Crystal  Space group  Case  Method  Result
Ca-La-Ag compound CaLa$_{2}$Ag$_{6}$  #191  ε_[11$\bar{2}$0] = -0.8%, uniaxial  PBEsol  electronic DOS in a window of about ±0.2 eV centered on the Fermi energy 0.794 states/eV per atom; energy relative to the unstrained structure 0.208 meV atom⁻¹; σ (uniaxial, tension positive) -0.383 GPa
cobalt monoselenide  -  nanosheet, 2L, θ = 180°, Se atop Se  r²SCAN+rVV10  electronic DOS in a window of about ±0.2 eV centered on the Fermi energy 0.917 states/eV per atom; adhesion energy between the two layers 0.301 J/m2
GaAl$_{3}$N$_{3}$As  #8  -  r2SCAN  electronic DOS in a window of about ±0.2 eV centered on the Fermi energy 0.071 states/eV per atom
Ta-Pd compound Ta$_{2}$Pd  #140  at the lattice parameters of Ta$_{2}$Ni  HSE06  electronic DOS in a window of about ±0.2 eV centered on the Fermi energy 0.645 states/eV per atom
TaFeB (tantalum iron boride)  #189  (10$\bar{1}$0) surface plane, 5.1 Å thick film  PBEsol+SOC  electronic DOS in a window of about ±0.2 eV centered on the Fermi energy 0.791 states/eV per atom; largest single-site spin moment (m$_{max}$) 1.279 μB; magnitude of the largest atomic orbital magnetic moment 0.058 μB
dinickel silicide(1 0 0)  #129  8.5 Å thick film  HSE06  electronic DOS in a window of about ±0.2 eV centered on the Fermi energy 0.181 states/eV per atom
titanium mononitride  #189  at the lattice parameters of TiO  r2SCAN  electronic DOS in a window of about ±0.2 eV centered on the Fermi energy 0.699 states/eV per atom
Ni$_{2}$AsSe$_{2}$  -  nanosheet, bilayer, parallel stacking, Se over Se  rev-vdW-DF2  electronic DOS in a window of about ±0.2 eV centered on the Fermi energy 0.575 states/eV per atom; adhesion energy between the two layers 0.313 J/m2
LaRuSi2  Cmcm  -  vdW-DF-C09  electronic DOS in a window of about ±0.2 eV centered on the Fermi energy 0.461 states/eV per atom
Ti-Ru-Ni-Al compound Ti$_{2}$Ru$_{4}$NiAl$_{3}$  #99  -  HSE06  electronic DOS in a window of about ±0.2 eV centered on the Fermi energy 0.280 states/eV per atom
Co-Cu-Ru-Al compound Co$_{4}$CuRuAl$_{2}$  #65  -  PBEsol  electronic DOS in a window of about ±0.2 eV centered on the Fermi energy 1.170 states/eV per atom; spin polarisation near the Fermi level -49.47 %; largest single-site spin moment (m$_{max}$) 0.571 μB; magnetocrystalline anisotropy energy (positive for an easy axis) -0.069 meV atom⁻¹; E$_{MCA}$/V (easy axis positive) -0.965 MJ/m³; orbital contribution to the magnetic moment of the most magnetic element 0.034 μB
Ti$_{6}$C$_{5}$ (titanium carbide)  -  (110) thin film, roughly 9 Å in thickness, outermost Ti sites occupied by Nb  PBEsol  electronic DOS in a window of about ±0.2 eV centered on the Fermi energy 0.494 states/eV per atom; spin polarisation near the Fermi level 1.24 %; largest single-site spin moment (m$_{max}$) 0.012 μB